DFT results

[G0W0 with the Bethe-Salpeter equation (from r2SCAN)] cubic O7P2Ti (#205): calculated G0W0+BSE optical gap = 4.12 eV, lowest direct excitonic transition energy from G₀W₀ and the Bethe–Salpeter equation = 4.14 eV, calculated exciton binding energy included in the optical gap = 1.36 eV
[G0W0 with the Bethe-Salpeter equation (from r2SCAN)] Ba2H6LiNa (#225): calculated G0W0+BSE optical gap = 3.95 eV, lowest direct excitonic transition energy from G₀W₀ and the Bethe–Salpeter equation = 3.95 eV, calculated exciton binding energy included in the optical gap = 0.22 eV
[G0W0 with the Bethe-Salpeter equation (from r2SCAN)] AlKS6Si2 (#1) (remark: estimated for the indirect exciton, with the direct one at 4.62 eV): calculated G0W0+BSE optical gap = 4.53 eV
[G0W0 with the Wannier-Mott model (from r2SCAN)] BaHfS3 (#62) (remark: with the binding by the Wannier-Mott model): calculated G0W0+BSE optical gap = 2.39 eV
[G0W0 with the Bethe-Salpeter equation (from r2SCAN)] scheelite-type O4RbTc (#88): calculated G0W0+BSE optical gap = 3.49 eV, lowest direct excitonic transition energy from G₀W₀ and the Bethe–Salpeter equation = 3.49 eV, calculated exciton binding energy included in the optical gap = 3.13 eV
[G0W0 with the Bethe-Salpeter equation (from r2SCAN)] BaO4Sr3 (#221): calculated G0W0+BSE optical gap = 4.18 eV, lowest direct excitonic transition energy from G₀W₀ and the Bethe–Salpeter equation = 4.18 eV, calculated exciton binding energy included in the optical gap = 0.46 eV
[G0W0 with the Bethe-Salpeter equation (from r2SCAN)] Cl4Li2Zn (#121): calculated G0W0+BSE optical gap = 6.97 eV, lowest direct excitonic transition energy from G₀W₀ and the Bethe–Salpeter equation = 6.97 eV, calculated exciton binding energy included in the optical gap = 1.24 eV
[G0W0 with the Bethe-Salpeter equation (from r2SCAN)] BrCl3Pb (#12) (remark: estimated for the indirect exciton, with the direct one at 2.85 eV): calculated G0W0+BSE optical gap = 2.70 eV
[G0W0 with the Bethe-Salpeter equation (from r2SCAN)] TiGe2O6 (Pnnm): calculated G0W0+BSE optical gap = 3.19 eV, lowest direct excitonic transition energy from G₀W₀ and the Bethe–Salpeter equation = 3.19 eV, calculated exciton binding energy included in the optical gap = 0.33 eV
[G0W0 with the Bethe-Salpeter equation (from r2SCAN)] Be2CaN2 (#140): calculated G0W0+BSE optical gap = 3.13 eV, lowest direct excitonic transition energy from G₀W₀ and the Bethe–Salpeter equation = 3.15 eV, calculated exciton binding energy included in the optical gap = 0.29 eV
[G0W0 with the Wannier-Mott model (from r2SCAN)] MoN4Si2 (#194) (remark: with the Wannier-Mott model standing in for that equation, estimated for the indirect exciton, with the direct one at 2.59 eV): calculated G0W0+BSE optical gap = 2.20 eV; vs experiment: MoN4Si2 (P-6m2): band gap = 1.94 eV (film, 2D layer grown by CVD)
[G0W0 with the Bethe-Salpeter equation (from r2SCAN)] Al2LiNbO6 (#146): calculated G0W0+BSE optical gap = 4.93 eV, lowest direct excitonic transition energy from G₀W₀ and the Bethe–Salpeter equation = 4.99 eV, calculated exciton binding energy included in the optical gap = 1.15 eV
[G0W0 with the Bethe-Salpeter equation (from r2SCAN)] H4K2O12S3 (#43): calculated G0W0+BSE optical gap = 8.09 eV, lowest direct excitonic transition energy from G₀W₀ and the Bethe–Salpeter equation = 8.09 eV, calculated exciton binding energy included in the optical gap = 1.47 eV
[G0W0 with the Bethe-Salpeter equation (from r2SCAN)] cristobalite-type BO4P (#82) (remark: estimated for the indirect exciton, with the direct one at 10.24 eV): calculated G0W0+BSE optical gap = 9.98 eV
[G0W0 with the Bethe-Salpeter equation (from r2SCAN)] MgNa2S4Si (#7) (remark: estimated for the indirect exciton, with the direct one at 4.94 eV): calculated G0W0+BSE optical gap = 4.68 eV
[G0W0 with the Bethe-Salpeter equation (from r2SCAN)] orthorhombic Cl3KMg: calculated G0W0+BSE optical gap = 7.39 eV, lowest direct excitonic transition energy from G₀W₀ and the Bethe–Salpeter equation = 7.39 eV, calculated exciton binding energy included in the optical gap = 0.80 eV